| Compound | Symmetry | Theory | Remark | Result |
|---|---|---|---|---|
| CeS2Br2 | C2/m | r2SCAN+rVV10 | - | G 7.6 GPa; Young's modulus of elasticity 19.5 GPa; Poisson coefficient 0.29; volumetric mass density 4.04 g/cc; bulk modulus (K) 13.7 GPa; universal anisotropy index (5G_V/G$_R$ + K$_V$/K$_R$ − 6) 1.8 |
| Nd2ZrVO6 | P21/c | r²SCAN | 4f levels left out | calculated E$_{gap}$ 1.19 eV |
| Mn5CoNi | R3m | MEAM (force field) | without LO-TO splitting | highest phonon wavenumber at q = 0 (without LO–TO splitting) 267 cm-1 |
| Y$_3$Ni$_{13}$Ru$_2$ | Cmmm, No. 65 | r²SCAN | - | formation enthalpy -0.24 eV atom⁻¹ |